Task: estimate the r2SCAN + spin-orbit coupling result for AcAsO3 in No. 11.
Answer: valence-band spin splitting 0.00 meV, spin-splitting parameter α of the valence band 0.00 eV Å, spin splitting ΔCB 0.00 meV and conduction-band spin-splitting coefficient α 0.00 eV Å

Task: estimate the r2SCAN+rVV10 result for a CsCdIn3(112) slab in No. 107.
Answer: surface energy per unit area 0.50 J m⁻²

Q: What does r2SCAN+U give for Rb2KCo2F7 in Imm2?
A: The magnetization M is 0.00 Bohr magnetons per atom.

Q: What does B3LYP give for hafnium germanate in No. 88?
A: The calculated band gap is 6.31 eV.

Task: estimate the r²SCAN result for Y5AlSe4 in No. 87.
Answer: bulk modulus B 72 GPa

Task: estimate the r²SCAN result for Ag2ScAlO4 in No. 164.
Answer: shear modulus of elasticity 45.9 GPa, modulus of elasticity in tension 125 GPa, ν 0.36, calculated density 5.90 g/cm³, bulk modulus 146 GPa and universal anisotropy index (5G_V/GR + KV/KR − 6) 7.1

Q: What does r²SCAN give for ScFePt6 in No. 123?
A: The ρ × λ (worst axis) is 14.1 ×10⁻¹⁶ Ω m² and the transport spin polarization is 12 %.

Q: What does rVV10 give for bromosilane in No. 36 (at 3 GPa)?
A: The minimum optical phonon frequency ω_min at the Γ point (imaginary modes negative) is 54.13 cm-1.

Task: estimate the r²SCAN result for Ca2TiRh5B2 in No. 127.
Answer: E_form -0.67 eV per atom

Task: estimate the r2SCAN+rVV10 result for cubic CuAu3(100)/orthorhombic Sr3Sn2O7(100) (remark: this method failed a lab check: work of separation).
Answer: ideal work of separation 1.12 J m⁻²

Q: What does r2SCAN with HSE06 band edges give for Zr incorporated on the Y sublattice (ZrY) in yttrium molybdate in No. 32 (4c site (0.19, 0.5, 0.47), most favorable growth conditions for this defect) (remark: further charges may be stable)?
A: The defect formation energy at the valence band maximum (q = +1) is -2.66 eV and the defect formation energy at the valence band maximum (q = 0) is 1.06 eV.

Q: What does TM give for BaMgPt2Si in I-4m2?
A: The density of electronic states g(E) within roughly 0.2 eV on either side of the Fermi level is 0.569 states/eV per atom.

Task: estimate the r²SCAN result for lanthanum aluminate in No. 2.
Answer: average QTAIM charge of La 2.21 e, average QTAIM charge of Al 2.54 e and average QTAIM charge of O -1.58 e

Task: estimate the r2SCAN+rVV10 result for niobium disulfide in No. 160.
Answer: calculated single-layer band gap 0.28 eV and calculated minimum direct band gap of the monolayer 0.38 eV

Q: What does r2SCAN + spin-orbit coupling give for H-type lanthanum disilicate?
A: The valence-band spin splitting is 0.00 meV, the spin-splitting parameter α of the valence band is 0.00 eV Å, the spin splitting ΔCB is 0.00 meV and the conduction-band spin-splitting coefficient α is 0.00 eV Å.

Task: estimate the r²SCAN result for a dilute O solute on C's site in W2C in Pbcn (remark: with a chemical potential of -0.35 eV for the replaced atom).
Answer: E_sol relative to the pure solute element -0.32 eV